DFT results

compound & symmetry & method & result \\
\hline
TlPb2Ta3O10 & P4/mmm, tetragonal & HSE06 & calculated E_g (direct) 4.11 eV; calculated SOC-corrected band gap 3.06 eV; calculated lowest direct energy gap with spin–orbit effects 3.97 eV \\
FeNF2 & C2/m & HSE06 & calculated E_g (direct) 4.15 eV \\
Ba4Rh3O10 & P21/c, monoclinic & HSE06 & calculated E_g (direct) 1.01 eV \\
C8H10Cl2O4Pb2 & P21/c & HSE06 & calculated E_g (direct) 4.94 eV; calculated SOC-corrected band gap 4.34 eV; calculated lowest direct energy gap with spin–orbit effects 4.34 eV \\
Ruddlesden-Popper Sr3Mn2O7 & - & HSE06 & calculated E_g (direct) 2.18 eV \\
CaAlO(AsO4) & C2/c & HSE06 & calculated E_g (direct) 5.03 eV \\
SrYSi4N7 & P63mc & GW (G0W0 from r2SCAN) & calculated E_g (direct) 4.94 eV; quasiparticle weight at the valence band maximum 0.79; Z(CBM) 0.83; calculated SOC-corrected band gap 4.79 eV; calculated lowest direct energy gap with spin–orbit effects 4.94 eV \\
NiPtF6 & Fm-3m, cubic & HSE06 & calculated E_g (direct) 3.82 eV; calculated SOC-corrected band gap 3.59 eV \\
PbEuBr4 & R-3m, rhombohedral & HSE06 & calculated E_g (direct) 1.83 eV \\
Ca3Al2Sb4 & C2/c, monoclinic & r2SCAN+rVV10 & calculated E_g (direct) 0.82 eV; calculated SOC-corrected band gap 0.64 eV \\
Rb2NbNiS4 & Fddd, orthorhombic & HSE06 & calculated E_g (direct) 2.67 eV \\
Ag2HgGeTe2Se2 & Fmm2, orthorhombic & HSE06 & calculated E_g (direct) 0.26 eV; calculated SOC-corrected band gap 0.16 eV; calculated lowest direct energy gap with spin–orbit effects 0.16 eV \\